Q: What does r²SCAN give for Na6WP4 (P63mc)?
A: The maximum squared thickness-shear coupling factor is 3.0 %, the maximum clamped-film piezoelectric constant e31,f is 0.27 C/m² and the max. energy harvesting FoM is 0.75 GPa.

Task: estimate the r2SCAN+rVV10 and r2SCAN result for Sr2MgSbAs (Cmc21).
Answer: maximum squared thickness-shear coupling factor 4.9 %, maximum clamped-film piezoelectric constant e31,f 0.46 C/m² and max. energy harvesting FoM 1.7 GPa

Q: What does r²SCAN give for sodalite-type tetracalcium trialuminate?
A: The maximum squared thickness-shear coupling factor is 4.8 %, the maximum clamped-film piezoelectric constant e31,f is 0.39 C/m² and the max. energy harvesting FoM is 2.7 GPa.

Q: What does r2SCAN+U and HSE06 give for Co2Mg3O7 (Cmc21)?
A: The maximum squared thickness-shear coupling factor is 0.6 %, the maximum clamped-film piezoelectric constant e31,f is 0.50 C/m² and the max. energy harvesting FoM is 1.8 GPa.

Task: estimate the r2SCAN+rVV10 and r2SCAN result for In5AgTe4Se4 (P-42m).
Answer: maximum squared thickness-shear coupling factor 1.5 %, maximum clamped-film piezoelectric constant e31,f 0.18 C/m² and max. energy harvesting FoM 0.3 GPa

Q: What does r²SCAN give for Au2CaF8 (I422)?
A: The maximum squared thickness-shear coupling factor is 0.0 %, the maximum clamped-film piezoelectric constant e31,f is 0.01 C/m² and the max. energy harvesting FoM is 0 GPa.

Task: estimate the r²SCAN result for ordered In0.25Ga0.75N (P-43m).
Answer: maximum squared thickness-shear coupling factor 1.5 %, maximum clamped-film piezoelectric constant e31,f 0.44 C/m² and max. energy harvesting FoM 2.0 GPa

Q: What does r²SCAN give for Ba4CaCu2O9C (Amm2)?
A: The maximum squared thickness-shear coupling factor is 0.0 %, the maximum clamped-film piezoelectric constant e31,f is 0.13 C/m² and the max. energy harvesting FoM is 0.11 GPa.

Task: estimate the r2SCAN+rVV10 and r2SCAN result for SrCaZnSbAs (Cmc21).
Answer: maximum squared thickness-shear coupling factor 3.6 %, maximum clamped-film piezoelectric constant e31,f 0.55 C/m² and max. energy harvesting FoM 1.9 GPa

Q: What does r2SCAN+rVV10 and r2SCAN give for BiZnSr2Sb (Cmc21)?
A: The maximum squared thickness-shear coupling factor is 15.1 %, the maximum clamped-film piezoelectric constant e31,f is 1.04 C/m² and the max. energy harvesting FoM is 6.0 GPa.

Task: estimate the r2SCAN and HSE06 result for Cr4AlCuS8 (F-43m).
Answer: maximum squared thickness-shear coupling factor 0.0 %, maximum clamped-film piezoelectric constant e31,f 0.01 C/m² and max. energy harvesting FoM 0 GPa

Task: estimate the r2SCAN and HSE06 result for Al2MnSeS3 (P1).
Answer: maximum squared thickness-shear coupling factor 1.6 %, maximum clamped-film piezoelectric constant e31,f 0.25 C/m² and max. energy harvesting FoM 0.92 GPa

Task: estimate the r²SCAN result for CuBi2KS4 (Cmc21).
Answer: maximum squared thickness-shear coupling factor 4.2 %, maximum clamped-film piezoelectric constant e31,f 0.91 C/m² and max. energy harvesting FoM 2.6 GPa

Task: estimate the r²SCAN result for sodalite-type Li4Be3P3O12Br.
Answer: maximum squared thickness-shear coupling factor 0.5 %, maximum clamped-film piezoelectric constant e31,f 0.11 C/m² and max. energy harvesting FoM 0.26 GPa

Task: estimate the r2SCAN+U and HSE06 result for Co3Fe(PO4)4 (Pm).
Answer: maximum squared thickness-shear coupling factor 1.2 %, maximum clamped-film piezoelectric constant e31,f 0.30 C/m² and max. energy harvesting FoM 0.73 GPa

Task: estimate the r²SCAN result for La(CO3)F (lanthanum fluorocarbonate) (P-62m).
Answer: maximum squared thickness-shear coupling factor 14.3 %, maximum clamped-film piezoelectric constant e31,f 1.27 C/m² and max. energy harvesting FoM 13.9 GPa